Simulation summary

We ran r2SCAN+U shifted to the HSE06 gap on PaNiLiO4 (#74) and found that its onset of direct absorption at 1 per μm is 4.81 eV, its calculated onset above band gap is 0.21 eV, its onset of direct absorption at 10 per μm is 5.32 eV, its direct absorption at 589 nm is 0.00 per μm and its efficiency of an ideal solar cell 0.5 μm thick by direct absorption is 0.0 %.

We ran r2SCAN+U shifted to the HSE06 gap on FeLiNaCl4 (#74) and found that its onset of direct absorption at 1 per μm is 4.09 eV, its calculated onset above band gap is 0.37 eV, its onset of direct absorption at 10 per μm is 5.65 eV, its direct absorption at 589 nm is 0.00 per μm and its efficiency of an ideal solar cell 0.5 μm thick by direct absorption is 0.0 %.

We ran r2SCAN+rVV10 shifted to the HSE06 gap on AgSb2F12 (#2) and found that its onset of direct absorption at 1 per μm is 3.07 eV, its calculated onset above band gap is 0.01 eV, its onset of direct absorption at 10 per μm is 4.87 eV, its direct absorption at 589 nm is 0.00 per μm and its efficiency of an ideal solar cell 0.5 μm thick by direct absorption is 1.4 %.

We ran r2SCAN+U shifted to the HSE06 gap on UCs2Cl2F4 (#12) and found that its onset of direct absorption at 1 per μm is 5.98 eV, its calculated onset above band gap is 2.22 eV, its onset of direct absorption at 10 per μm is 6.14 eV, its direct absorption at 589 nm is 0.00 per μm and its efficiency of an ideal solar cell 0.5 μm thick by direct absorption is 0.0 %.

When FrCuCl2 (Cmcm) is calculated with r2SCAN+rVV10 shifted to the HSE06 gap, the onset of direct absorption at 1 per μm is 3.74 eV, the calculated onset above band gap is 0.14 eV, the onset of direct absorption at 10 per μm is 5.20 eV, the direct absorption at 589 nm is 0.00 per μm and the efficiency of an ideal solar cell 0.5 μm thick by direct absorption is 0.5 %.

When 51R-SiC is calculated with r2SCAN shifted to the HSE06 gap, the onset of direct absorption at 1 per μm is 4.88 eV, the calculated onset above band gap is 1.94 eV, the onset of direct absorption at 10 per μm is 5.41 eV, the direct absorption at 589 nm is 0.00 per μm and the efficiency of an ideal solar cell 0.5 μm thick by direct absorption is 0.0 %.

We ran r2SCAN shifted to the HSE06 gap on ZrBaSi2O7 (#14) and found that its onset of direct absorption at 1 per μm is 6.76 eV, its calculated onset above band gap is 0.09 eV, its onset of direct absorption at 10 per μm is 6.92 eV, its direct absorption at 589 nm is 0.00 per μm and its efficiency of an ideal solar cell 0.5 μm thick by direct absorption is 0.0 %.

We ran r2SCAN shifted to the HSE06 gap on USr2Li3S6 (#12) and found that its onset of direct absorption at 1 per μm is 3.51 eV, its calculated onset above band gap is 0.63 eV, its onset of direct absorption at 10 per μm is 3.74 eV, its direct absorption at 589 nm is 0.00 per μm and its efficiency of an ideal solar cell 0.5 μm thick by direct absorption is 2.2 %.

When BeK2SiSe4 (#70) is calculated with r2SCAN+rVV10 shifted to the HSE06 gap, the onset of direct absorption at 1 per μm is 3.60 eV, the calculated onset above band gap is 0.50 eV, the onset of direct absorption at 10 per μm is 4.48 eV, the direct absorption at 589 nm is 0.00 per μm and the efficiency of an ideal solar cell 0.5 μm thick by direct absorption is 0.9 %.

We ran r2SCAN+rVV10 shifted to the HSE06 gap on C12H14I2N2O8 (#2) and found that its onset of direct absorption at 1 per μm is 4.69 eV, its calculated onset above band gap is 0.07 eV, its onset of direct absorption at 10 per μm is 4.94 eV, its direct absorption at 589 nm is 0.00 per μm and its efficiency of an ideal solar cell 0.5 μm thick by direct absorption is 0.0 %.

When Pb3Cs2Br8 (#12) is calculated with r2SCAN shifted to the HSE06 gap+SOC, the onset of direct absorption at 1 per μm is 3.54 eV, the calculated onset above band gap is 0.16 eV, the onset of direct absorption at 10 per μm is 3.76 eV, the direct absorption at 589 nm is 0.00 per μm and the efficiency of an ideal solar cell 0.5 μm thick by direct absorption is 1.3 %.

When RaSb2F12 (C2) is calculated with r2SCAN+rVV10 shifted to the HSE06 gap, the onset of direct absorption at 1 per μm is 7.60 eV, the calculated onset above band gap is 0.14 eV, the onset of direct absorption at 10 per μm is 8.12 eV, the direct absorption at 589 nm is 0.00 per μm and the efficiency of an ideal solar cell 0.5 μm thick by direct absorption is 0.0 %.

We ran r2SCAN shifted to the HSE06 gap on NbGa11La6O28 (#5) and found that its onset of direct absorption at 1 per μm is 5.09 eV, its calculated onset above band gap is 0.05 eV, its onset of direct absorption at 10 per μm is 5.26 eV, its direct absorption at 589 nm is 0.00 per μm and its efficiency of an ideal solar cell 0.5 μm thick by direct absorption is 0.0 %.

When Yb3P6O6N8 (#147) is calculated with r2SCAN shifted to the HSE06 gap, the onset of direct absorption at 1 per μm is 3.57 eV, the calculated onset above band gap is 0.42 eV, the onset of direct absorption at 10 per μm is 4.75 eV, the direct absorption at 589 nm is 0.00 per μm and the efficiency of an ideal solar cell 0.5 μm thick by direct absorption is 1.2 %.

When akermanite MgCa2Si2O7 is calculated with r2SCAN shifted to the HSE06 gap, the onset of direct absorption at 1 per μm is 6.86 eV, the calculated onset above band gap is 0.58 eV, the onset of direct absorption at 10 per μm is 7.49 eV, the direct absorption at 589 nm is 0.00 per μm and the efficiency of an ideal solar cell 0.5 μm thick by direct absorption is 0.0 %.

We ran r2SCAN+rVV10 shifted to the HSE06 gap on C16H10S2 (#2) and found that its onset of direct absorption at 1 per μm is 3.76 eV, its calculated onset above band gap is 0.07 eV, its onset of direct absorption at 10 per μm is 3.93 eV, its direct absorption at 589 nm is 0.00 per μm and its efficiency of an ideal solar cell 0.5 μm thick by direct absorption is 0.4 %.